Computed values

1. WMnGaC (space group P$\bar{6}$m2, no. 187): PBEsol+DMFT Sommerfeld parameter γ 25.112 mJ/(mol K²)
2. Sr2Pd (space group C2/m): r2SCAN+rVV10 energy above the ground-state hull 14 meV atom⁻¹, cohesive energy 3.20 eV/atom, N(E$_F$) 0.51 per eV per atom, band value of the electronic specific heat coefficient 3.57 mJ/(mol K²), theoretical density 4.38 g/cm^3
3. V$_2$MnPd$_8$ (space group C2/m, no. 12): r2SCAN energy above the ground-state hull 28 meV atom⁻¹, cohesive energy 4.43 eV/atom, N(E$_F$) 0.62 per eV per atom, band value of the electronic specific heat coefficient 15.9 mJ/(mol K²), theoretical density 10.35 g/cm^3
4. Ca$_6$MgPd$_2$ (space group Immm, no. 71): r2SCAN energy above the ground-state hull 19 meV atom⁻¹, cohesive energy 2.87 eV/atom, N(E$_F$) 0.67 per eV per atom, band value of the electronic specific heat coefficient 14.22 mJ/(mol K²), theoretical density 2.88 g/cm^3
5. β-zirconium nitride iodide (ZrNI): r2SCAN+rVV10 50 K vibrational entropy 8.1 J/(mol K), 100 K vibrational entropy 26.4 J/(mol K), 200 K vibrational entropy 57.6 J/(mol K), 298 K vibrational entropy 80.7 J/(mol K), 600 K vibrational entropy 128.1 J/(mol K), 1000 K vibrational entropy 165.0 J/(mol K)
6. Zr$_6$CrSb$_2$ (space group P$\bar{6}$2m, no. 189), uniaxial [1$\bar{1}$00] strain of -1.5%, laterally clamped: PBEsol+DMFT Sommerfeld parameter γ 17.676 mJ/(mol K²)
7. C$_4$H$_{12}$Br$_4$CuN$_2$ (space group C2/c, no. 15), under 12 GPa pressure: PBEsol+DMFT Sommerfeld parameter γ 20.19 mJ/(mol K²)
8. TiCo$_4$Ge$_3$ (space group I4/mmm, no. 139), biaxially strained by +2.4% in the (001) plane: PBEsol+DMFT Sommerfeld parameter γ 40.696 mJ/(mol K²)
9. Sc$_2$Pt$_2$GaAl$_3$ (space group Cm, no. 8): r2SCAN energy above the ground-state hull 25 meV atom⁻¹, cohesive energy 5.16 eV/atom, N(E$_F$) 0.36 per eV per atom, band value of the electronic specific heat coefficient 6.80 mJ/(mol K²), theoretical density 7.63 g/cm^3, ΔE$_f$ with SOC -1.022 eV/atom
10. Co2VAl (space group Fm-3m): r2SCAN+DMFT at 600 K with a fixed double counting proportion of states on the magnetic ions at the poorer edge of the DMFT band gap, defined as 0 if the gap is absent or set by a broad band 0.00 %, electronic heat capacity coefficient by DMFT 31.56 mJ/(mol K²)
11. WRu$_3$Si$_2$(110) (space group P4/mmm, no. 123), 8.1 Å thick film: PBEsol+DMFT Sommerfeld parameter γ 7.362 mJ/(mol K²)
12. ZrPd$_2$Ag(110) (space group P4/mmm, no. 123), 4.8 Å thick film: PBEsol+DMFT Sommerfeld parameter γ 4.568 mJ/(mol K²)
13. amorphous As29Ga18S53: r2SCAN+rVV10 (remark: a learned potential made the glass) S$_{vib}$ at T = 300 K 3.93 k_B per atom, zero-point energy 37.8 meV atom⁻¹
14. CuNbAl$_2$ (space group P4/mmm, no. 123): r2SCAN entropy at 298.15 K 103.20 J/(mol K)
15. CsCu$_2$CoBr$_8$ (space group P$\bar{1}$, no. 2): r2SCAN+U+rVV10 energy above the ground-state hull 124 meV atom⁻¹, N(E$_F$) 0.31 per eV per atom, band value of the electronic specific heat coefficient 8.8 mJ/(mol K²), theoretical density 4.28 g/cm^3
16. amorphous Si67Zr17Al9Mg7 oxynitride with 28% N: r2SCAN+rVV10 (remark: a learned potential made the glass) S$_{vib}$ at T = 300 K 1.66 k_B per atom, zero-point energy 97.2 meV atom⁻¹
17. Sr$_4$Dy$_2$NiAl$_2$O$_{11}$ (space group C2/m, no. 12): r2SCAN, quasi-harmonic to first order, at constant pressure, with the electrons' part, if any r2SCAN isobaric heat capacity at 300 K 404 J/(mol K)
18. SrPdAs$_2$ (space group Cmcm, no. 63): r2SCAN energy above the ground-state hull 7 meV atom⁻¹, cohesive energy 3.78 eV/atom, N(E$_F$) 0.31 per eV per atom, band value of the electronic specific heat coefficient 2.92 mJ/(mol K²), theoretical density 6.45 g/cm^3
19. amorphous 51.5In$_2$O$_3$·39.4SnO$_2$·9.1WO$_3$: r2SCAN+rVV10 (remark: a learned potential made the glass) S$_{vib}$ at T = 300 K 2.61 k_B per atom, zero-point energy 63.7 meV atom⁻¹
20. CeRhPbH2 (space group P63/mmc): r2SCAN energy above the ground-state hull 0.0 meV atom⁻¹, cohesive energy 3.96 eV/atom, N(E$_F$) 0.66 per eV per atom, band value of the electronic specific heat coefficient 7.70 mJ/(mol K²), theoretical density 9.54 g/cm^3, ΔE$_f$ with SOC -0.585 eV/atom
21. Nb$_3$Sb$_2$S$_6$ (space group P6$_3$/mcm, no. 193): r2SCAN energy above the ground-state hull 20 meV atom⁻¹, cohesive energy 4.82 eV/atom, N(E$_F$) 0.38 per eV per atom, band value of the electronic specific heat coefficient 10.0 mJ/(mol K²), theoretical density 4.85 g/cm^3, ΔE$_f$ with SOC -0.995 eV/atom
22. Ba$_2$Sr$_2$BiSbO (space group I4mm, no. 107): r2SCAN+rVV10 C$_v$(50 K) 91.0 J/(mol K), C$_v$(100 K) 137.2 J/(mol K), C$_v$(200 K) 162.4 J/(mol K), C$_v$(298 K) 168.7 J/(mol K), C$_v$(600 K) 172.9 J/(mol K), C$_v$(1000 K) 174.3 J/(mol K)
23. Bi2CuAlS5 (space group Cmc21): PET-MAD, harmonic, on a structure that the potential relaxed and DFT didn't upper edge divided by lower edge of the lowest-frequency gap in the phonon spectrum computed with a machine-learning force field (1 without a gap) 1, zero-point vibrational energy (ZPVE) from a machine-learning interatomic potential 35.4 meV atom⁻¹, vibrational entropy at 298 K by a learned potential 305.1 J/(mol K)
24. benitoite-type BaSi$_4$O$_9$: r2SCAN 50 K vibrational entropy 14 J/(mol K), 100 K vibrational entropy 49 J/(mol K), 200 K vibrational entropy 129 J/(mol K), 298 K vibrational entropy 203 J/(mol K), 600 K vibrational entropy 385 J/(mol K), 1000 K vibrational entropy 546 J/(mol K)
25. Zr10MnSb5 (space group I422): r2SCAN energy above the ground-state hull 0.0 meV atom⁻¹, cohesive energy 5.27 eV/atom, N(E$_F$) 0.68 per eV per atom, band value of the electronic specific heat coefficient 25.8 mJ/(mol K²), theoretical density 7.49 g/cm^3, ΔE$_f$ with SOC -0.713 eV/atom
26. amorphous W$_{78}$Ca$_{22}$: r2SCAN (remark: a learned potential made the glass; the alloy has partly unmixed) N(E$_F$) 0.77 per eV per atom, γ$_{band}$ 2.2 ×10⁻⁴ k_B/K per atom
27. BaMg2Ag2Sn2 (space group R-3m): r2SCAN energy above the ground-state hull 11 meV atom⁻¹, cohesive energy 2.95 eV/atom, N(E$_F$) 0.28 per eV per atom, band value of the electronic specific heat coefficient 4.69 mJ/(mol K²), theoretical density 5.91 g/cm^3, ΔE$_f$ with SOC -0.418 eV/atom
28. ZnMnAlS$_4$ (space group Imma, no. 74): r2SCAN energy above the ground-state hull 23 meV atom⁻¹, cohesive energy 3.92 eV/atom, N(E$_F$) 0.23 per eV per atom, band value of the electronic specific heat coefficient 3.85 mJ/(mol K²), theoretical density 3.60 g/cm^3
29. NaRe$_2$O$_2$F$_6$ (space group C2/m, no. 12): r2SCAN energy above the ground-state hull 5 meV atom⁻¹, cohesive energy 4.79 eV/atom, N(E$_F$) 0.20 per eV per atom, band value of the electronic specific heat coefficient 5.3 mJ/(mol K²), theoretical density 5.96 g/cm^3, ΔE$_f$ with SOC -2.310 eV/atom
30. CoMn$_2$SiO$_4$ (space group Cm, no. 8): r2SCAN+U C$_v$(50 K) 29.6 J/(mol K), C$_v$(100 K) 73.6 J/(mol K), C$_v$(200 K) 125.6 J/(mol K), C$_v$(298 K) 152.8 J/(mol K), C$_v$(600 K) 183.2 J/(mol K), C$_v$(1000 K) 192.8 J/(mol K)
31. PtNi$_4$ (space group I4/m, no. 87): PBEsol+DMFT Sommerfeld parameter γ 72.25 mJ/(mol K²)
32. amorphous Ni$_{44}$Pt$_{31}$B$_{18}$P$_7$: r2SCAN (remark: a learned potential made the glass) N(E$_F$) 0.57 per eV per atom, γ$_{band}$ 1.6 ×10⁻⁴ k_B/K per atom